## ZrAu2 in I4/mmm
vdW-DF-cx results
spin moment per Zr atom: 0.00 Bohr magnetons